Calculations on HP-Bi$_{2}$O$_{3}$ with HSE06 hybrid DFT yield a conventional cell volume (Z = 4) of 326.4 Å³.